{"compound": "NaCu2NbS4", "space_group": "Ama2", "system": "electrons", "method": "r2SCAN+SOC", "maximum S²σ/τ at 300 K [×10¹⁰ W/(m K² s)]": 11, "maximum S²σ/τ at 600 K [×10¹⁰ W/(m K² s)]": 19, "maximum S²σ/τ at 900 K [×10¹⁰ W/(m K² s)]": 20}
{"compound": "Ac6CdS14Si2", "space_group": "P3", "method": "r2SCAN+rVV10", "number of 3p electrons per sulfur atom in filled states": 4.7, "centre of gravity of the occupied S 3p states with respect to the top of the valence band [eV]": -1.90}
{"compound": "WNbSi4", "space_group": "P4/nmm", "method": "DFT-LDA", "calculated energy band gap [eV]": 0.0}
{"compound": "Bi2FeHf3Zr3", "space_group": "P-62m", "method": "TPSS", "remark": "doubtful: it includes the strain energy of another functional's geometry", "ΔEf [eV per atom]": -0.3}
{"compound": "CaSb2Te4", "space_group": "R-3m", "method": "r2SCAN+rVV10", "energy above hull (E_hull) [meV atom⁻¹]": 39, "E_coh [eV per atom]": 3.15, "mass per unit volume [g/cc]": 5.72, "SOC-corrected formation energy [eV per atom]": -0.593}
{"compound": "CuFeMg14O16", "space_group": "Pmmm", "method": "r2SCAN+U", "density of electronic states at εF [per eV per atom]": 0.10}
{"compound": "tetragonal MoO2 (100) grown on PbS (111)", "method": "r2SCAN+rVV10", "remark": "this method failed a lab check: work of separation", "separation work [J/m²]": 0.305}
{"compound": "SrIrPd2Al4", "space_group": "R-3m", "method": "r2SCAN meta-GGA", "ΔEf [eV per atom]": -0.8}
{"compound": "CoFe2Pt3", "space_group": "P2/m", "method": "DFT-LDA", "magnetic moment [Bohr magnetons per atom]": 1.4}
{"compound": "ScZrNb3C3N2", "space_group": "R3m", "system": "spin-orbit: if heavy", "method": "linear response in r2SCAN", "electron-phonon interaction constant λ": 1.02}
{"compound": "PRh4Si", "space_group": "R-3m", "method": "HSE06 hybrid DFT", "lowest ω_opt(Γ) (< 0 if imaginary) [cm-1]": 151.0}
{"compound": "junction between LaScO3 and AgTaO3, pseudomorphic on KNbO3(001)", "method": "a dielectric-dependent hybrid+SOC", "band offset VBM(LaScO3) − VBM(AgTaO3) [eV]": -0.647, "calculated band gap of LaScO3 [eV]": 6.197, "calculated band gap of AgTaO3 [eV]": 3.225}
{"compound": "HfSe4Ta", "space_group": "P-3m1", "system": "biaxially strained by +0.5% in the (0001) plane", "method": "r2SCAN+D3(BJ)", "out-of-plane strain ε⊥ for the (0001) orientation [%]": -0.216}
{"compound": "K4AgZn3F12", "space_group": "Im-3m", "method": "r2SCAN meta-GGA", "electron density-of-states effective mass [m_0]": 9.4, "effective conduction band density of states (300 K) [cm^-3]": 7.2e+20, "gap to the next-higher conduction band in the same spin channel [eV]": 3.82, "mh [m_0]": 1.5, "mh* (DOS) [m_0]": 1.5, "Nv at 300 K [cm^-3]": 4.4e+19}
{"compound": "O6SnSrTe", "space_group": "P312", "method": "r2SCAN meta-GGA", "dNN(Te–O) [Å]": 1.94, "dNN(Sn–O) [Å]": 2.07, "dNN(Sr–O) [Å]": 2.55}
{"compound": "HfIr2Mg", "space_group": "Fm-3m", "method": "r2SCAN meta-GGA", "shear modulus G [GPa]": 108, "Young's modulus [GPa]": 276, "Poisson ratio": 0.27, "mass per unit volume [g/cc]": 15.3, "bulk modulus −V(∂P/∂V) [GPa]": 203, "universal anisotropy factor AU": 0.07}
{"compound": "polar LiO3Os", "method": "r2SCAN meta-GGA", "vib. free energy (50 K) [meV atom⁻¹]": 72, "vib. free energy (100 K) [meV atom⁻¹]": 71, "vib. free energy (200 K) [meV atom⁻¹]": 64, "vib. free energy (298 K) [meV atom⁻¹]": 50, "vib. free energy (600 K) [meV atom⁻¹]": -27, "vib. free energy (1000 K) [meV atom⁻¹]": -184}
{"compound": "KNaNi2Rh2AlSi3", "space_group": "P4mm", "method": "r2SCAN meta-GGA", "mass per unit volume [g/cc]": 4.66, "E_hull (compound itself excluded from the hull) [meV atom⁻¹]": 125, "E_coh [eV per atom]": 4.45, "N(EF) [per eV per atom]": 0.43}
{"compound": "AuPt2Y2", "space_group": "P4/mbm", "method": "r2SCAN meta-GGA", "Vzz at the Y nucleus [×10²¹ V/m²]": 6.01, "ηQ(Y)": 0.36}
{"compound": "CoFe6Mn2Ni3", "space_group": "P4mm", "method": "r2SCAN meta-GGA", "remark": "doubtful: it includes the strain energy of another functional's geometry", "ΔEf [eV per atom]": 0.1}
{"compound": "Mo2SSe2Te3W", "space_group": "Cm", "system": "+3% biaxial strain parallel to (001), zero out-of-plane strain", "method": "BEEF-vdW", "calculated minimum vertical band gap [eV]": 1.019}
{"compound": "P63/mmc Mg(0001) on Fm-3m Au(111)", "method": "r2SCAN+rVV10", "separation work [J/m²]": 2.47, "shortest interatomic distance across the interface [Å]": 2.59, "work function difference (Mg minus Au) [eV]": -1.36}
{"compound": "As2Bi4La3Te2Y5", "space_group": "Cm", "method": "GGA-PBEsol", "electronic density of states near the Fermi level (within about 0.4 eV) [states/eV per atom]": 0.342, "enthalpy of mixing ΔH_mix from the P2/m end members La4Bi2AsTe and Y4Bi2AsTe [meV atom⁻¹]": 20.30}
{"compound": "Fe7Ni5", "space_group": "P4/mmm", "method": "r2SCAN meta-GGA", "magnetic moment [Bohr magnetons per atom]": 1.9}